PBEsol predicts that CsCl-type CoFe has an orbital moment of the most magnetic element of 0.055 μB.